Calculated properties

r2SCAN meta-GGA gives NiPdTe₃ (Cmc2₁) a convex hull distance ΔE_hull of 46 meV/atom, a cohesive energy per atom of 3.35 eV per atom, a DOS at the Fermi level of 0.52 per eV per atom, an unrenormalized Sommerfeld coefficient γ0 of 6.10 mJ/(mol K²), a crystallographic density Dx of 8.05 g/cm³ and an E_form (SOC) of -0.236 eV per atom. PET-OMAD-S (machine-learned potential) predicts that GaNbO4 (C2/m) has a softest optical mode frequency at q = 0 (negative if unstable) of 105.0 1/cm, an average linear thermal expansion coefficient at 300 K of 3.874 ppm/°C, a Grüneisen coefficient at a temperature of 300 K of 0.796, a constant-pressure heat capacity at 300 K of 113.88 J/(mol K) and a third-law entropy at 298.15 K of 112.50 J/(mol K). PBEsol+DMFT gives NbRh (P4/mmm) a γ of 4.296 mJ/(mol K²). r2SCAN meta-GGA predicts that CoPt₂Cu (Cmmm) has a convex hull distance ΔE_hull of 32 meV/atom, a cohesive energy per atom of 5.13 eV per atom, a DOS at the Fermi level of 0.59 per eV per atom, an unrenormalized Sommerfeld coefficient γ0 of 5.56 mJ/(mol K²), a crystallographic density Dx of 15.79 g/cm³ and an E_form (SOC) of -0.123 eV per atom. PBEsol+DMFT predicts that NiB₄ (R-3m) ((0001) plane strained biaxially by -0.8%) has a γ of 1.875 mJ/(mol K²). r2SCAN meta-GGA gives NaTl₂CuF₈ (P-1) a convex hull distance ΔE_hull of 69 meV/atom, a cohesive energy per atom of 3.43 eV per atom, a DOS at the Fermi level of 0.17 per eV per atom, an unrenormalized Sommerfeld coefficient γ0 of 4.9 mJ/(mol K²), a crystallographic density Dx of 6.50 g/cm³ and an E_form (SOC) of -2.059 eV per atom. r2SCAN meta-GGA predicts that BaAuAl₂ (Cmcm) has a convex hull distance ΔE_hull of 0.0 meV/atom, a cohesive energy per atom of 3.73 eV per atom, a DOS at the Fermi level of 0.41 per eV per atom, an unrenormalized Sommerfeld coefficient γ0 of 3.88 mJ/(mol K²), a crystallographic density Dx of 6.35 g/cm³ and an E_form (SOC) of -0.600 eV per atom. r2SCAN meta-GGA predicts that Mg₂PtSi₂ (C2/m) has a convex hull distance ΔE_hull of 9 meV/atom, a cohesive energy per atom of 4.21 eV per atom, a DOS at the Fermi level of 0.25 per eV per atom, an unrenormalized Sommerfeld coefficient γ0 of 2.95 mJ/(mol K²), a crystallographic density Dx of 5.82 g/cm³ and an E_form (SOC) of -0.520 eV per atom. PBEsol+DMFT gives Mn₅B₂Ga (I4/mcm) (lattice fixed to that of Mn₅B₂Si) a γ of 78.672 mJ/(mol K²). r2SCAN meta-GGA predicts that Sc₂HfTaC₄ (P2/m) has a convex hull distance ΔE_hull of 50 meV/atom, a cohesive energy per atom of 7.39 eV per atom, a DOS at the Fermi level of 0.31 per eV per atom, an unrenormalized Sommerfeld coefficient γ0 of 5.76 mJ/(mol K²), a crystallographic density Dx of 8.51 g/cm³ and an E_form (SOC) of -0.785 eV per atom. r2SCAN meta-GGA predicts that NiZr₂Se₄ (Cm) has a convex hull distance ΔE_hull of 27 meV/atom, a cohesive energy per atom of 5.06 eV per atom, a DOS at the Fermi level of 0.04 per eV per atom, an unrenormalized Sommerfeld coefficient γ0 of 0.56 mJ/(mol K²) and a crystallographic density Dx of 6.02 g/cm³. PBEsol+DMFT predicts that NiIn₂ (Fm-3m) (remark: doubtful: the k-mesh, or the interpolation on it, may be too coarse) has a γ of 3.456 mJ/(mol K²). r2SCAN meta-GGA gives AuSiAs (C2) a vib. entropy (50 K) of 11.1 J/(mol K), a vib. entropy (100 K) of 31.8 J/(mol K), a vib. entropy (200 K) of 66.9 J/(mol K), a vib. entropy (298 K) of 92.7 J/(mol K), a vib. entropy (600 K) of 141.9 J/(mol K) and a vib. entropy (1000 K) of 179.4 J/(mol K). r2SCAN meta-GGA gives Sr3Al2Si2 (Immm) a heat capacity Cv at 50 K of 52.5 J/(mol K), a heat capacity Cv at 100 K of 108.5 J/(mol K), a heat capacity Cv at 200 K of 149.8 J/(mol K), a heat capacity Cv at 298 K of 162.4 J/(mol K), a heat capacity Cv at 600 K of 171.5 J/(mol K) and a heat capacity Cv at 1000 K of 173.6 J/(mol K). PBEsol+DMFT predicts that VReFe4 (F-43m) has a γ of 76.68 mJ/(mol K²). r2SCAN meta-GGA predicts that Sc₃MgCo₂ (P4/mmm) has a convex hull distance ΔE_hull of 0.0 meV/atom, a cohesive energy per atom of 4.13 eV per atom, a DOS at the Fermi level of 0.34 per eV per atom, an unrenormalized Sommerfeld coefficient γ0 of 4.86 mJ/(mol K²) and a crystallographic density Dx of 4.17 g/cm³.